With HSE12s, we obtain for LiMoOsIn (F4̄3m) a volume of the conventional unit cell (Z = 4) of 238.9 Å³.